Computed values

compound; space group; case; method; remark; result
Cd4ZnSe5; R3m; V_Cd, site 3a at 0 0 0.2; r²SCAN+rVV10 with HSE06 band edges; -; "0–0 transition energy for electron capture starting from charge state -1 0.64 eV; lattice relaxation energy for electron capture by the -1 charge state 0.38 eV; mean phonon energy of the q → q − 1 electron-capture transition with q = -1 15 meV; lower limit of the Huang-Rhys parameter for electron capture at q = -1 24.8; classical barrier for nonradiative electron capture in the -1 charge state 0.05 eV"
BaAsSe2; C2; electrons; HSE06 with spin–orbit coupling; -; "(PF/τ)_max (300 K) 6.8 ×10¹⁰ W/(m K² s); (PF/τ)_max (600 K) 18 ×10¹⁰ W/(m K² s); (PF/τ)_max (900 K) 31 ×10¹⁰ W/(m K² s)"
Cs5As2Br12; R-3m; at 300 K; r²SCAN+rVV10; "metallic, and in good metals electrons carry most of the heat; the lattice part leaves out scattering by electrons, so may be too high"; "κ_L 0.31 W m-1 K-1; isotope-pure lattice thermal conductivity (LTC) 0.32 W m-1 K-1; phonon thermal conductivity for a grain size of 100 nm 0.28 W m-1 K-1; lattice heat diffusivity 0.30 mm²/s; C_V/V 1.05 MJ/(m³ K); heat-capacity-weighted anharmonic phonon linewidth as a percentage of frequency 7.1"
Cs2Rb3InCl6; C2/m; -; r²SCAN+rVV10; -; "convex hull distance ΔE_hull 58 meV/atom; atomization energy per atom 3.26 eV atom⁻¹; crystallographic density D_x 3.22 g/cm³"